Computed values

r2SCAN run on monoclinic Sn₂Be₂As₃P (C2), neutral missing arsenic atom (V_As), 4c site (0.25, 0.74, 0.7), under As-rich conditions finished: defect formation energy (no ionic relaxation) = 3.01 eV, change in net magnetic moment = 1 Bohr magnetons
HSE06+D3 run on monoclinic Pt₂ZrS₂Se₄ (Cm), free-standing 2D crystal, 2 layers thick (remark: doubtful) finished: conduction band minimum below the vacuum level = 4.66 eV
r2SCAN+rVV10 run on K2CrNp2Se6 (C2/m) finished: cohesive energy per atom = 4.34 eV/atom, crystallographic density Dx = 5.51 g cm⁻³
PBEsol run on monoclinic AuK₂Rb₂Br₂Cl (P2/m) (remark: doubtful) finished: mh* (harmonic average over directions) = 1.778 m_0
r2SCAN run on rhombohedral Au₂AgPtSc₄ (R-3m) finished: ρλ figure of merit along the worst transport axis = 13.9 ×10⁻¹⁶ Ω m²
r2SCAN+rVV10 run on orthorhombic Bi₄Ba₅ (Cmce) finished: mean Bader atomic volume of barium = 31.8 Å3, mean Bader atomic volume of bismuth = 56.0 Å3
HSE06 run on Zr3VSe8 (R-3m) finished: total magnetic moment per atom = 0.13 μ_B/atom
r2SCAN+rVV10 run on Ca5In2Sb6 (Pbam), at 600 K finished: median free path of the heat carriers = 10 nm, median speed of heat-carrying phonons = 1.8 km s⁻¹, median τph (heat carriers) = 5.2 ps
r2SCAN run on cubic InCu₄Y (F-43m) finished: principal EFG component Vzz at the Y site = 0.00 ×10²¹ V/m², principal EFG component Vzz at the Cu site = -5.51 ×10²¹ V/m², electric field gradient asymmetry η at the copper nucleus = 0.00, size of the Cu NMR quadrupolar coupling CQ = 29.3 MHz, highest Cu NQR frequency = 14.7 MHz, principal EFG component Vzz at the In site = 0.00 ×10²¹ V/m²
r2SCAN run on orthorhombic Ga₂Sr₃Si₃ (Cmcm) finished: volume = 25.0 Å3/atom
r2SCAN+rVV10 run on monoclinic EuN₂H₆Br₂ (C2/m) finished: mean net atomic charge of Eu from Bader analysis = 1.57 e, mean net atomic charge of N from Bader analysis = -1.21 e, mean net atomic charge of H from Bader analysis = 0.40 e, mean net atomic charge of Br from Bader analysis = -0.77 e
r2SCAN run on rhombohedral Au₂AgTa (R3m) finished: Im ε_inter at ħω = 0.5 eV = 25, Im ε_inter at ħω = 0.75 eV = 44, Im ε_inter at ħω = 1 eV = 43, Im ε_inter at ħω = 1.25 eV = 49, Im ε_inter at ħω = 1.5 eV = 51, Im ε_inter at ħω = 2 eV = 20
r2SCAN run on Y4Rh3Si (Pmm2) finished: intraband plasma frequency = 2.24 eV, rms electron group velocity at EF = 2.77 ×10⁵ m/s, product of electrical resistivity ρ and carrier mean free path λ = 30.0 ×10⁻¹⁶ Ω m², smallest principal plasma frequency = 1.35 eV, ħω_p (max) = 2.90 eV, ρλ product along the best axis = 17.5 ×10⁻¹⁶ Ω m²
r2SCAN run on tetragonal NiVBaP₂ (I-4m2) finished: near-Fermi-level density of states (DOS, window half-width ≈ 0.4 eV) = 0.428 states/eV per atom, spin polarization ratio near the Fermi energy = 43.30 %, largest local spin magnetic moment μ_spin = 1.345 Bohr magnetons
r2SCAN run on monoclinic Ag₂F₃ (C2/c) finished: me* at 11° from the (100) plane normal = 1.1 m_0, electron effective mass along b = 4.0 m_0, conduction-band effective mass at 11° from the c axis = 7.7 m_0
r2SCAN run on rhombohedral Al₄CuAg (R-3m), with the lattice vectors of RuCuAl₄ finished: c-axis resistivity scaling figure of merit (ρ0λ) = 10.86 10⁻¹⁶ Ω m²
r2SCAN+U run on tetragonal MoGdO₄ (I4₁/amd) finished: total magnetic moment per atom = 0.00 μ_B/atom
r2SCAN run on Ti6Sn2Sb (P-62m) finished: Im ε_inter at ħω = 0.5 eV = 63, Im ε_inter at ħω = 0.75 eV = 38, Im ε_inter at ħω = 1 eV = 45, Im ε_inter at ħω = 1.25 eV = 39, Im ε_inter at ħω = 1.5 eV = 27, Im ε_inter at ħω = 2 eV = 12
r2SCAN+rVV10 with HSE06 band edges run on zinc(0001)/1L MoSi₂N₄ junction (remark: this method failed a lab check: a barrier's change between two contacts, against spectra) finished: electron injection barrier = 0.34 eV, hole injection barrier = 2.037 eV
r2SCAN+rVV10 run on Fm-3m TbAs(100) on P42/m PdS(001) (remark: this method failed a lab check: work of separation) finished: work of separation W_sep = 1.34 J m⁻²
r2SCAN+U run on α-nickel molybdate (C2/m), neutral missing oxygen atom (V_O), 8j, frac. coords. 0.16 0.34 0.58, μ_O at the O-rich limit finished: ΔEf = 3.89 eV
r2SCAN run on tetragonal Au₄Sr₂Ge₃Si (P-4m2) finished: mean net atomic charge of Sr from Bader analysis = 1.44 e, mean net atomic charge of Au from Bader analysis = -0.89 e, mean net atomic charge of Ge from Bader analysis = 0.12 e, mean net atomic charge of Si from Bader analysis = 0.32 e
r2SCAN run on orthorhombic Mn₂₁Ta₂C₆ (Fmm2) finished: intraband plasma frequency = 1.07 eV, rms electron group velocity at EF = 1.01 ×10⁵ m/s, product of electrical resistivity ρ and carrier mean free path λ = 47.2 ×10⁻¹⁶ Ω m², smallest principal plasma frequency = 1.04 eV, ħω_p (max) = 1.12 eV, ρλ product along the best axis = 44.6 ×10⁻¹⁶ Ω m²
PBEsol run on monoclinic Cd₂KCsSPo₂ (Cm) finished: B0 = 16 GPa